First-principles data

crystal	space group	case	theory	result
Rb3K3Te2S4	P-62m	-	r2SCAN+rVV10	quadrupole coupling size (S) 48.0 MHz; highest NQR line (S) 24.0 MHz
tetragonal Zr2Zn	I4/mmm, No. 139	spin-orbit: if heavy	r2SCAN with the coupling to phonons	Sommerfeld coefficient γ in r2SCAN, with any correction for spin-orbit coupling 10.98 mJ/(mol K²)
rhombohedral Zn2Fe3CrO8	R-3m, No. 166	-	r2SCAN+U	shear modulus 76 GPa; Young's modulus 200 GPa
Pt3Ge(112) [I4/mcm] on a NbGa3(001) [I4/mmm] substrate	-	-	r2SCAN+rVV10	work of separation 3.40 J/m²; shortest distance across 2.40 Å; contact potential 0.62 eV
tetragonal BeCN2	I-4m2, No. 119	silicon substitutional on nitrogen, reservoirs: phases into which the host would decompose	r2SCAN with HSE06 band edges	formation energy with Fermi level at valence band top (charge +3) 5.42 eV; formation energy with Fermi level at valence band top (charge +2) 5.92 eV; formation energy with Fermi level at valence band top (charge +1) 6.81 eV; formation energy with Fermi level at valence band top (charge -1) 12.54 eV
trigonal BiRu2O6	P-31m, No. 162	-	r2SCAN meta-GGA	net moment 0.00 μB/atom
tetragonal HfAg4Zn5	P4/mmm, No. 123	-	r2SCAN meta-GGA	elastic constant (C11) 136 GPa; elastic constant (C12) 96.1 GPa; elastic constant (C13) 101 GPa; elastic constant (C33) 120 GPa; elastic constant (C44) 68.7 GPa; elastic constant (C66) 54.1 GPa
orthorhombic CoWO3F2	Cmcm, No. 63	-	r2SCAN+U	mean field temperature 18 K; Curie Weiss temperature -20 K